First-principles data

GaBiS in C2/m; HSE06+D3; average bond length from S to its 3 closest atoms: 2.389 Å